Computed values

Crystal	Symmetry	Theory	Energy above hull [meV/atom]	Cohesive energy [eV/atom]	Density [g/cm³]
In2VF6	P2_1/c, No. 14	r²SCAN	93	4.25	4.29